Mn2FeGeN [P4/mmm] by r2SCAN => mass density 6.86 g/cm3, signed distance to the hull of all other phases (positive above) 90 meV atom⁻¹, E_coh per atom 4.22 eV per atom, density of states at the Fermi level 0.34 per eV per atom
bulk 2H-MoS2, interstitial nitrogen (N(i)) diffusion, 1- charge state by CCSD(T) embedded in RPA+ (remark: The program warned of gap_may_close; The region's orbitals weren't clearly set apart from the rest in both structures, so the two regions may not be alike; The program warned of embedding_orbital_count_uncertain and gap_may_close; this method missed its lab check) => migration energy within the (0 0 1) plane 2.54 eV
CrBi3Se6S2 [C2/m] by vdW-DF2 => calculated band gap 0.0 eV
Cu5Zn8 [I-43m] by r2SCAN => elastic tensor component C11 229 GPa, elastic tensor component C12 74.0 GPa, elastic tensor component C44 62.9 GPa
GeI2 [R-3m], 2D sheet, 2 layers by r2SCAN+rVV10 => average nearest-neighbor distance 3.001 Å, thickness between the outermost atoms 10.43 Å, average spacing between adjacent layers 6.934 Å
Ba2Pd6AlP [R-3m] by r2SCAN => solar absorptance of an opaque sample 48 %, T_lum (film thickness 10 nm) 28 %, spectral width of the indefinite-permittivity range 0.00 eV, average interband dielectric loss factor ε″ over the 800–2500 nm band 30
Sr2Pt4Si3 [I-4m2] by r2SCAN => incompressibility 118 GPa
La2InRhO6 [P21/c] by r2SCAN => E_hull 13 meV atom⁻¹, E_coh per atom 5.86 eV per atom, mass density 7.41 g/cm3
ZnN4H8Te [P2_1], (001)-oriented surface, H termination above H (out of HTe), NH (out of N2H3), N, a half layer of H, NH2 (out of N2H3), H, Te (out of HTe) and Zn, from the bulk band edges by r2SCAN+rVV10 => E_vac − E_VBM 4.3 eV
AgIn5Te8 [P-42m], at 600 K by r2SCAN+rVV10 => κ_lat 0.85 W/m·K, isotope-pure lattice thermal conductivity (LTC) 0.85 W/m·K, polycrystalline lattice thermal conductivity (100 nm grain size) 0.67 W/m·K, phonon thermal diffusivity 0.72 mm²/s, isochoric heat capacity per unit volume 1.18 MJ/(m³ K), mode-heat-capacity-weighted average anharmonic linewidth as a percentage of frequency 4.4
Li2LaInO4 [I-42m] by r2SCAN => electric field gradient (EFG) Vzz at oxygen nuclei 5.32 ×10²¹ V/m², EFG asymmetry parameter η at the O site 0.06, magnitude of e²qQ/h at the O site 3.29 MHz, highest zero-field quadrupole resonance frequency of the O nuclei 0.987 MHz
NbPd2 [Cmcm], on the lattice of NbNi2 by r2SCAN => room-temperature resistivity 19 μΩ·cm
Mo2Al [Cmcm] by PBEsol => room-temperature resistivity 19 μΩ·cm
BaTa(PO4)2 [C2/m], interstitial barium (Ba(i)) diffusion, ion charge: 2, path: the easiest by r2SCAN on a learned potential's paths => migration energy ΔEm 1.93 eV
VO(PO4) [P4/n] by r2SCAN+rVV10 => electric field gradient (EFG) Vzz at vanadium nuclei 2.63 ×10²¹ V/m², EFG asymmetry parameter η at the V site 0.00, magnitude of e²qQ/h at the V site 3.31 MHz, highest zero-field quadrupole resonance frequency of the V nuclei 0.710 MHz, electric field gradient (EFG) Vzz at phosphorus nuclei 1.74 ×10²¹ V/m², EFG asymmetry parameter η at the P site 0.00
Cr2CoIr9 [P4/mmm] by r2SCAN => Fermi-level DOS projected onto Cr 3d orbitals (per eV per Cr atom) 0.81, Fermi-level DOS projected onto Co 3d orbitals (per eV per Co atom) 1.12, Fermi-level DOS projected onto Ir 5d orbitals (per eV per Ir atom) 0.76